Calculated properties

PN5S3F2 (space group R3m) by DFT-HSE06 → calculated minimum vertical gap between the valence and conduction bands 3.77 eV
triclinic NpSe₂BrCl (space group P1̄) by DFT-HSE06 → calculated minimum vertical gap between the valence and conduction bands 1.63 eV
tetragonal AgHgCdInS₄ (space group I4̄) by DFT-HSE06 → calculated minimum vertical gap between the valence and conduction bands 1.31 eV
monoclinic AgSc₂PuO₈ (space group C2/m) by DFT-HSE06 → calculated minimum vertical gap between the valence and conduction bands 2.21 eV